PdNi6V [No. 123] | r2SCAN | ⟨V_Bader⟩(V): 9.1 Å3 | ⟨V_Bader⟩(Ni): 11.1 Å3 | ⟨V_Bader⟩(Pd): 14.5 Å3
SnRhZrLi [No. 216] | LDA | CBM effective mass: 3.13 m₀
PaO2 [Fm-3m] | PBEsol + spin-orbit coupling | Tc using a Morel–Anderson pseudopotential μ* of 0.10: 0.57 K | Tc using a Morel–Anderson pseudopotential μ* of 0.16: 0.00 K
Rb5IBr4 [No. 71] | r²SCAN+rVV10 | density of states effective mass for electrons: 0.37 m₀ | effective density of states in the conduction band at 300 K: 5.7e+18 cm^-3 | gap to the next-higher conduction band: 1.12 eV | mh*: 2.9 m₀ | effective hole mass for density of states calculations: 4.6 m₀ | effective density of states for holes at T = 300 K: 2.5e+20 cm^-3
Al2Ni3Mn3Ca2B2 [No. 183] | r2SCAN | volume per atom: 14 Å3/atom
Y5Fe2Bi [I4/mcm] | r2SCAN | elastic constant C11: 99.8 GPa | elastic constant C12: 36.8 GPa | elastic constant C13: 38.5 GPa | elastic constant C33: 67.8 GPa | elastic constant C44: 39.2 GPa | elastic constant C66: 34.8 GPa
Ge2Se3S [No. 8] | r²SCAN+rVV10 | centre of gravity of the occupied S 3p states with respect to the top of the valence band: -2.45 eV
Zn3Cu2Ag [No. 123], neutral V_Cu, 24-atom supercell, referenced to the pure elements | PBEsol | E_f: 0.7 eV